{"formula": "AlInCu2Te4", "sg": "I-4, No. 82", "xc": "PET-MAD-S 1.6+D3(BJ) (machine-learned potential)", "arithmetic mean of the Voigt and Reuss shear moduli [GPa]": 20.37, "Hill Young's modulus EH [GPa]": 54.07, "C11 [GPa]": 67.97, "C12 [GPa]": 43.89, "C13 [GPa]": 44.74, "C33 [GPa]": 66.82}
{"formula": "HgTl2CsBr6", "sg": "Cm, No. 8", "xc": "r2SCAN+rVV10", "DOS at EF [per eV per atom]": 0.17}
{"formula": "AlTh2", "sg": "I4/mcm, No. 140", "xc": "r2SCAN meta-GGA", "calculated bandgap [eV]": 0.00, "experimental value": "band gap 0 eV (C16 (Al2Cu type), a metal, no gap)"}
{"formula": "Li4BH10N3", "sg": "I2_13, No. 199", "xc": "HSE06 hybrid DFT", "optical dielectric constant": 2.49, "RI": 1.58, "birefringence": 0.000, "sub-gap reflectivity R": 0.050, "clamped-ion polarisability [Å³ per formula unit]": 11.4}
{"formula": "C11H15NO2", "sg": "P2_1, No. 4", "xc": "r2SCAN + SOC", "spin splitting of the valence band [meV]": 0.00, "CB spin splitting [meV]": 0.00}
{"formula": "CuTlRbCl5", "sg": "C2/c, No. 15", "xc": "r2SCAN+rVV10 shifted to the HSE06 gap", "calculated offset of the absorption onset above the band gap [eV]": 0.07, "absorption threshold for vertical transitions at α = 10 μm⁻¹ [eV]": 1.10, "α_dir(589 nm) [per μm]": 33, "η_max of an ideal 0.5 μm thick solar cell (direct transitions only) [%]": 24.7}
{"formula": "zinc cyanamide", "sg": "I-42d, No. 122", "xc": "r2SCAN meta-GGA", "net magnetization [μ_B/atom]": 0.00}
{"formula": "CdMgBaAs2", "sg": "P3m1, No. 156", "xc": "HSE06 hybrid DFT", "calculated bandgap [eV]": 1.31}
{"formula": "SiAs4Se8", "sg": "F-43m, No. 216", "xc": "r2SCAN and r2SCAN+rVV10", "largest electro-optic tensor element rij [pm/V]": 1.87, "maximum n³r [pm/V]": 87.8, "max. EO figure of merit n³r/εr (εr parallel to the field) [pm/V]": 3.21, "RI": 3.61}
{"formula": "Y2SrS4", "sg": "I-42d, No. 122", "xc": "r2SCAN shifted to the HSE06 gap", "absorption threshold for vertical transitions at α = 1 μm⁻¹ [eV]": 3.43, "calculated offset of the absorption onset above the band gap [eV]": 0.29, "absorption threshold for vertical transitions at α = 10 μm⁻¹ [eV]": 3.81, "α_dir(589 nm) [per μm]": 0.00, "η_max of an ideal 0.5 μm thick solar cell (direct transitions only) [%]": 1.8}
{"formula": "Rh2CoCr", "sg": "Pmmm, No. 47", "xc": "r2SCAN meta-GGA", "Bader partial charge averaged over Cr sites [e]": 0.90, "Bader partial charge averaged over Co sites [e]": 0.33, "Bader partial charge averaged over Rh sites [e]": -0.62}
{"formula": "Al6CuAgCo2", "sg": "P3m1, No. 156", "case": "at 12 GPa", "xc": "AM05", "atomic volume [Å³/atom]": 13.5}
{"formula": "ZnZr4P", "sg": "P4/mcc, No. 124", "xc": "r2SCAN meta-GGA", "L* value": 80, "a*": 1, "CIELAB b* (+ yellow, − blue)": 4, "chroma (C*ab)": 4}
{"formula": "C16H21NOTi", "sg": "P-1, No. 2", "xc": "r2SCAN+rVV10", "hole effective mass along a direction 5° from [011] [m₀]": 3.7, "mh* (15° from a) [m₀]": 20, "hole effective mass along a direction 15° from [11−1] [m₀]": 38}
{"formula": "Ag2RhY3", "sg": "Cmmm, No. 65", "xc": "r2SCAN meta-GGA", "Bader partial charge averaged over Y sites [e]": 1.60, "Bader partial charge averaged over Rh sites [e]": -2.00, "Bader partial charge averaged over Ag sites [e]": -1.40}
{"formula": "CrBeSm3S7", "sg": "P6_3, No. 173", "xc": "r2SCAN meta-GGA", "remark": "without LO-TO splitting", "highest-frequency Γ mode without LO–TO splitting [cm⁻¹]": 535}